triclinic CaGe₂O₅ by r2SCAN => density 4.85 g/cm³, energy above competing phases -11 meV/atom, cohesive energy 5.29 eV/atom; vs measured: CaGe2O5 (phase not stated): density 4.86 g/cm³
Ca1 Cl1 Fe1 O2 (C2/m) by r²SCAN+U => density 3.32 g/cm³
Au1 Eu2 H1 Pd5 (Amm2) by r2SCAN (remark: the magnetic order is undecided) => largest atomic moment 6.57 μB, magnetisation 0.00 T, size of the spin polarisation at Fermi level 0.0 %, lead of parallel spins over the best other order -2 meV per magnetic atom
LiVO(PO4) (P-1) by r²SCAN+U => largest atomic moment 0.74 μB, magnetisation 0.00 T, lead of parallel spins over the best other order -1 meV per magnetic atom
BeH(NH2) (I212121) by r2SCAN => volume 7.3 Å³ per atom
Al1 Mo1 Si1 (P3₁12) by r2SCAN => volume 14.2 Å³ per atom
rock-salt MgS (Fm3̄m) by GW (G0W0@PBE) => computed band gap 4.25 eV
Ca1 Ga1 (Cmcm) by phonons alone in r²SCAN, at 300 K => mean free path of electrons at 300 K in r2SCAN 5.1 nm
Ca2 H7 Y1 (P3m1) by r2SCAN => density 2.60 g/cm³, energy above competing phases 26 meV/atom, cohesive energy 3.13 eV/atom
B1 W2 (I4/mcm), neutral nitrogen in an interstitial position (Nᵢ), in-plane strain: -2% biaxial, plane: (001), cell size: 24 atoms, μ_B at the B-rich limit by PET-OMat-S (machine-learned potential) => formation energy 2.38 eV
Mn3 Ni2 O8 (C2/m) by r²SCAN+U => density 5.26 g/cm³, energy above competing phases 29 meV/atom
Tm2Cd5Zn2 (C2/m) by r2SCAN (remark: 4f moments left out) => magnetic moment 0.00 μB per atom
CoFe2Se4 (Pban) by r2SCAN => density 4.75 g/cm³, cohesive energy 3.80 eV/atom
LiGd3Ag4 (Im-3m) by LAK => magnetic moment 3.09 μB per atom
Bi1 Cl4 Na1 (C2/m), two-dimensional structure, number of layers: 1 by PET-OMAD-S+D3(BJ) (machine-learned potential) => cleavage energy 0.26 J/m²
Cr2 Cs4 F12 Fe1 (C2/m) by r²SCAN+U => volume 16.6 Å³ per atom